Calculated properties

orthorhombic trinickel boride (001) on top of wurtzite-stannite Cu2CdSiS4(110) | r2SCAN+rVV10 with HSE06 band edges (remark: this method failed a lab check: a barrier's change between two metals on one substrate) | n-type Schottky barrier: 1.14 eV | p-type Schottky barrier: 1.22 eV
Cmmm BiTi8O7(010) on P-4m2 AlInP2(100) [zincblende (110)] | r2SCAN+rVV10 with HSE06 band edges (remark: this method failed a lab check: a barrier's change between two metals on one substrate) | n-type Schottky barrier: 1.10 eV | p-type Schottky barrier: 1.09 eV
tantalum(110)/lithium niobate-structured lithium tantalate (10−10) | r2SCAN+rVV10 with HSE06 band edges | n-type Schottky barrier: 0.75 eV
amorphous Sc1O1.29N0.14 on GaN | r2SCAN with hybrid band edges (remark: a learned potential made the glass; this method failed a lab check: barrier for electrons) | CBO (barrier for electrons): 1.658 eV
tantalum nitride (10-11) [P-62m] on top of antiferroelectric lead zirconate (011) | r2SCAN+rVV10 with HSE06 band edges (remark: this method failed a lab check: a barrier's change between two metals on one substrate) | n-type Schottky barrier: 0.646 eV | p-type Schottky barrier: 2.89 eV
titanium(0001)/rock salt-structured calcium oxide (001) | r2SCAN+rVV10 with HSE06 band edges | n-type Schottky barrier: 0.93 eV
cubic LaPd3(110) on top of rhombohedral CaGa2As2(11-20) | r2SCAN+rVV10 with HSE06 band edges (remark: this method failed a lab check: a barrier's change between two metals on one substrate) | n-type Schottky barrier: 0.87 eV | p-type Schottky barrier: -0.47 eV
β-Ta2N(0001) on top of hexagonal scandium oxysulfide (0001) | r2SCAN+rVV10 with HSE06 band edges (remark: this method failed a lab check: a barrier's change between two metals on one substrate) | n-type Schottky barrier: 0.67 eV | p-type Schottky barrier: 2.57 eV
CuZn on InP(001) | r2SCAN with HSE06 band edges (remark: this method failed its lab check) | n-type Schottky barrier: 0.40 eV | p-type Schottky barrier: 0.94 eV
Pm-3m NiAl(111) on R-3m Sr3P2O8(0001) | r2SCAN+rVV10 with HSE06 band edges (remark: this method failed a lab check: a barrier's change between two metals on one substrate) | n-type Schottky barrier: 4.21 eV | p-type Schottky barrier: 3.33 eV
hexagonal ruthenium(0001) on top of hexagonal scandium oxysulfide (0001) | r2SCAN+rVV10 with HSE06 band edges (remark: this method failed a lab check: a barrier's change between two metals on one substrate) | n-type Schottky barrier: 1.19 eV | p-type Schottky barrier: 2.06 eV
P21/m Nb2Se3(10-1) on P-4m2 InGaAs2(100) [zincblende (110)] | r2SCAN+rVV10 with HSE06 band edges (remark: this method failed a lab check: a barrier's change between two metals on one substrate) | n-type Schottky barrier: 0.31 eV | p-type Schottky barrier: 0.25 eV
ZrPd3/germanium(111) Schottky junction | r2SCAN with HSE06 band edges (remark: this method failed its lab check) | n-type Schottky barrier: 0.69 eV | p-type Schottky barrier: -0.04 eV
tetragonal VNi3(101) on top of tetragonal CuBSe2(103) | r2SCAN+rVV10 with HSE06 band edges (remark: this method failed a lab check: a barrier's change between two metals on one substrate) | n-type Schottky barrier: 1.56 eV | p-type Schottky barrier: 0.785 eV
full-Heusler Co2FeAl(110) on top of α-SrTa2O6(100) | r2SCAN+rVV10 with HSE06 band edges (remark: this method failed a lab check: a barrier's change between two metals on one substrate) | n-type Schottky barrier: 0.24 eV | p-type Schottky barrier: 4.56 eV
hexagonal LaGa2(0001) on top of corundum-type chromia(0001) | r2SCAN+rVV10 with HSE06 band edges (remark: this method failed a lab check: a barrier's change between two metals on one substrate) | n-type Schottky barrier: 0.77 eV | p-type Schottky barrier: 3.77 eV